Simulation summary

r2SCAN+D3(BJ) predicts that NbMoS<sub>2</sub>Se<sub>2</sub> [Cm] has a volume of the unit cell (Z = 2) of 235.9 Å³ and a volume per atom of 19.66 Å³.
r2SCAN+rVV10 predicts that Na<sub>2</sub>Sr<sub>2</sub>HgPo<sub>2</sub>Te [R-3m] has a volume of the unit cell (hexagonal axes, Z = 3) of 798.2 Å³.
DFT (r2SCAN) gives HgZnSn<sub>2</sub>Sb<sub>4</sub> [Aem2] a volume of the unit cell of 1068 Å³ and a number of formula units Z of 4.
rVV10 predicts that AlSeH [P1] has a volume of the unit cell (Z = 2) of 129.3 Å³.
EAM (force field) predicts that AuPd [I4<sub>1</sub>/amd] has a volume of the unit cell of 126.7 Å³ and a number of atoms in the cell of 8.
MACE-MPA-0 (machine-learned potential) gives W<sub>3</sub>Mn [Pm-3n] a volume of the unit cell of 118.7 Å³ and a number of formula units Z of 2.
DFT (r2SCAN) gives Zn<sub>2</sub>MgO<sub>3</sub> [P-3m1] a volume of the unit cell (6 atoms) of 57.61 Å³.
PET-OMAD-S (machine-learned potential) gives Mg<sub>2</sub>GeSiN<sub>4</sub> [Pc] a volume of the unit cell (16 atoms) of 179.5 Å³.
DFT (LDA) gives Ag<sub>2</sub>In<sub>2</sub>IClBr<sub>2</sub> [P4mm] a volume of the unit cell (8 atoms) of 247.4 Å³.
DFT (PBEsol) predicts that SiGe [R3m] has a volume of the unit cell (hexagonal axes) of 894.5 Å³ and a number of atoms in the cell of 42.
DFT (PBEsol) gives TaMo<sub>2</sub> [Cmcm] a volume of the unit cell (12 atoms) of 192.1 Å³.
r2SCAN+U predicts that CaCo<sub>4</sub>O<sub>5</sub> [R-3m] has a volume of the unit cell (hexagonal axes, Z = 3) of 312.9 Å³.
PET-MAD-S 1.6 (machine-learned potential) gives ZrSiC2 [R3m] a volume of the unit cell (hexagonal axes) of 160.8 Å³ and a number of atoms in the cell of 12.
PET-OMAD-S (machine-learned potential) gives In<sub>3</sub>GaAs<sub>3</sub>Sb [P4/mmm] a volume of the unit cell of 185.0 Å³ and a number of formula units Z of 1.
hybrid DFT (HSE06) gives Mg<sub>5</sub>Ir<sub>6</sub>Al [Immm] a volume of the unit cell of 345.5 Å³ and a number of formula units Z of 2.
DFT (r2SCAN) gives Ca<sub>2</sub>Sc<sub>2</sub>Ge<sub>2</sub>O [I4/mmm] a volume of the unit cell of 288.4 Å³ and a number of formula units Z of 2.
DFT (PBEsol) predicts that Sr2ZrTiO6 [P4mm] has a volume of the unit cell (10 atoms) of 130.2 Å³.
AM05 gives Ga [P-1] a volume of the unit cell (3 atoms) of 53.50 Å³ and a volume per atom of 17.83 Å³.
DFT (r2SCAN) gives Mg<sub>2</sub>AgIn [P4/mmm] a volume of the unit cell of 81.32 Å³, a number of formula units Z of 1 and a volume per atom of 20.33 Å³.
DFT (PBEsol) predicts that La<sub>2</sub>RhSe [R-3m] has a volume of the unit cell (hexagonal axes, 12 atoms) of 319.4 Å³.
DFT (r2SCAN) gives Hg<sub>2</sub>SeTe [P3m1] a volume of the unit cell of 130.7 Å³, a number of formula units Z of 1 and a volume per atom of 32.66 Å³.
hybrid DFT (HSE06) gives KVN<sub>2</sub> [Fd-3m] a volume of the unit cell of 546.5 Å³ and a number of formula units Z of 8.
r2SCAN+rVV10 gives CdSbP [C2] a volume of the unit cell of 315.8 Å³, a number of formula units Z of 4 and a volume per atom of 26.32 Å³.
DFT (r2SCAN) predicts that BaLaCo<sub>2</sub>O<sub>6</sub> [P4/nmm] has a volume of the unit cell of 233.2 Å³ and a number of atoms in the cell of 20.
DFT (PBEsol) predicts that Heusler YPd<sub>2</sub>Bi has a volume of the unit cell (Z = 4) of 319.1 Å³ and a volume per atom of 19.95 Å³.
DFT (PBEsol) gives Hf<sub>2</sub>MgSi<sub>2</sub> [Immm] a volume of the unit cell (Z = 2) of 172.0 Å³.
DFT (r2SCAN) predicts that Li<sub>3</sub>CrPu<sub>3</sub>S<sub>8</sub> [R-3m] has a volume of the unit cell (hexagonal axes) of 963.0 Å³ and a number of formula units Z of 3.
mBEEF gives YSc<sub>2</sub>InP [P4/mmm] a volume of the unit cell of 126.6 Å³ and a number of formula units Z of 1.
MACE-MPA-0 (machine-learned potential) gives Ba<sub>2</sub>AlTaO<sub>6</sub> [P4/mmm] a volume of the unit cell of 133.9 Å³ and a number of formula units Z of 1.
PET-OMat-S (machine-learned potential) gives CsCl-type IrAl a volume of the unit cell of 27.39 Å³, a number of formula units Z of 1 and a volume per atom of 13.69 Å³.
optB86b-vdW predicts that PtPb [P6<sub>3</sub>/mmc] has a volume of the unit cell of 90.12 Å³ and a number of atoms in the cell of 4.
DFT (PBEsol) predicts that Cu<sub>2</sub>GeSSe<sub>2</sub> [Cmc2<sub>1</sub>] has a volume of the unit cell (24 atoms) of 480.0 Å³.